First-principles data

Formula, Symmetry, Functional, Result
tetragonal CsLi2BaBr5, P4/mmm, r2SCAN+rVV10, in-plane (ab) electron effective mass 0.69 m0; electron effective mass along c 0.75 m0
trigonal NiAlSb, P-3m1, r2SCAN+rVV10, volumetric mass density 6.21 g/cm3; E_hull (compound itself excluded from the hull) 38 meV per atom; E_coh 4.22 eV atom⁻¹; total density of states (TDOS) at EF 0.29 per eV per atom